Calculated properties

compound & space group & system & method & remark & result & experiment \\
\hline
GaVO3 & P63/mmc & (10-10) surface, ending in GaO2 over V2O2, from the bulk band edges & HSE & - & E_vac − E_VBM 5.6 eV & - \\
HfRh3Al2 & #123 & - & r²SCAN & - & R(450 nm) 44 %; R(550 nm) 55 %; R(633 nm) 55 %; R(650 nm) 55 % & - \\
Tl2Ge2Se5 & #15 & - & r²SCAN+rVV10 & - & energy above the convex hull 0.0 meV atom⁻¹; cohesive energy per atom 3.33 eV/atom; crystal density 6.06 g cm⁻³; E_form (SOC) -0.371 eV/atom & density 6 g/cm³ (Tl4Ge4S10 type, X-ray density, X-ray diffraction) \\
Hf2TiS3Se3 & #146 & - & rVV10 & doubtful: the gap is so narrow that the bands may be inverted & harmonic average of the effective mass of holes over crystal directions 0.242 m_e & - \\
Mg14CoVO16 & Pmmm & at 600 K & r²SCAN+U & - & a-axis lattice thermal conductivity 16 W/(m K); LTC along the b-axis 15 W/(m K); c-axis lattice thermal conductivity 15 W/(m K) & - \\
Al4InGaN2 & #187 & - & GGA-PBEsol & without LO-TO splitting & maximum zone-center phonon frequency (no LO-TO splitting) 487 cm-1 & - \\
MgGaTiN3 & #9 & - & r²SCAN, of the electrons alone, at long wavelengths & - & Δn 0.081; n 2.414 & - \\
CdGa4As4S & #160 & O at the As position, 3a site, fractional coordinates 0, 0, 0.05, growth limit where the defect forms most readily & r²SCAN with HSE06 band edges & further charges may be stable & defect formation energy of the +1 charge state for E_F at the valence band edge 1.59 eV; defect formation energy of the 0 charge state for E_F at the valence band edge 2.46 eV; defect formation energy of the -1 charge state for E_F at the valence band edge 3.17 eV & - \\
ReAlGe & #129 & - & r²SCAN & - & heat of formation -0.2 eV/atom & - \\
Y4CoGa3 & #25 & - & r²SCAN & - & resistivity–mean free path product along the worst axis 64.0 ×10⁻¹⁶ Ω m²; spin polarization P of the electric current 2 % & - \\
NaCaRhH6 & #216 & - & r²SCAN & - & sodium electric field gradient (V_zz) 0.00 ×10²¹ V/m²; calcium electric field gradient (V_zz) 0.00 ×10²¹ V/m²; rhodium electric field gradient (V_zz) 0.00 ×10²¹ V/m²; hydrogen electric field gradient (V_zz) 1.00 ×10²¹ V/m²; asymmetry parameter of the electric field gradient at H 0.16; H quadrupolar coupling magnitude 0.069 MHz & - \\
Hf5Ir3 & #193 & - & r²SCAN & - & perceptual lightness L* 78; CIE a* 4; b* (CIELAB color) 1; chroma (C*_ab) 4 & - \\
ScZn2GaAl & #44 & - & GGA-PBEsol & - & softest optical mode frequency at q = 0 (negative if unstable) 97.01 cm-1 & - \\
Hf3Zr3FeSn2 & P-62m & - & r²SCAN & - & first-neighbor distance r(Hf–Fe) 2.59 Å; first-neighbor distance r(Zr–Sn) 3.00 Å & - \\
Cu2NiSi & #123 & - & r²SCAN & - & heat of formation -0.2 eV/atom & - \\
VPt8 & #139 & - & r²SCAN & - & mean force-constant self-term for V 99 N/m; mean force-constant self-term for Pt 192 N/m & - \\
InGaAs2(112) [zincblende (110)]/rhombohedral MoS2(0001) interface & - & - & r²SCAN+rVV10 & - & W_sep 0.25 J m-2; shortest film–substrate distance 3.28 Å; interface dipole Δ -0.13 eV & - \\
Mg3Zn2O5 & #12 & under biaxial strain of +1.5% in the (010) plane & rigid-ion Morse (force field) & - & average volume per atom 10 Å³ per atom & - \\
MgRh4Sn3 & #139 & - & r²SCAN & - & electronic density of states N(E_F) with SO coupling 0.44 per eV per atom & - \\
MgPdSn3 & #12 & - & r²SCAN & - & R(450 nm) 68 %; R(550 nm) 70 %; R(633 nm) 69 %; R(650 nm) 68 % & - \\
AgGaSi3H2Br2Cl & #2 & - & r²SCAN & - & net magnetization 0.0 μB/atom & - \\
orthorhombic ZnSb & Pbca & at 300 K & r²SCAN & - & phonon frequency below which 50% of the heat is carried for a grain size of 100 nm 36 cm-1; phonon frequency below which 90% of the heat is carried for a grain size of 100 nm 74 cm-1 & - \\
AgRu & #166 & - & PET-OMat-S (machine-learned potential) & - & relative total energy (P4/mmm phase taken as zero) -110.3 meV atom⁻¹ & - \\
NiMnF6 & R-3 & - & spin-polarised G0W0 from HSE06 & - & height of the lowest empty d state above the conduction band bottom from one-shot GW on top of HSE06 0.00 eV & - \\